Simulation summary

## MgNiO3 [R-3]
HSE06 hybrid DFT results
computed lowest direct bandgap: 3.19 eV

## Rb4CuAuP2 [C2/m]
r²SCAN+rVV10 results
computed lowest direct bandgap: 1.17 eV
computed Eg (with SOC): 1.12 eV

## Na2AlSi3ON5 [P3_1]
HSE06 hybrid DFT results
computed lowest direct bandgap: 5.37 eV

## C20H20MnN6O10 [P-1]
HSE06 hybrid DFT results
computed lowest direct bandgap: 1.78 eV

## Mg4W3Mo2N10H2 [Cmcm]
HSE06 hybrid DFT results
computed lowest direct bandgap: 1.71 eV
computed Eg (with SOC): 1.52 eV

## BaLaCuCmO5 [Cmmm]
r2SCAN meta-GGA results
computed lowest direct bandgap: 1.30 eV

## Tl2MgMnF6 [Fm-3m]
HSE06 hybrid DFT results
computed lowest direct bandgap: 4.89 eV
computed Eg (with SOC): 4.61 eV

## RuOCl2 [Immm]
HSE06 hybrid DFT results
computed lowest direct bandgap: 2.09 eV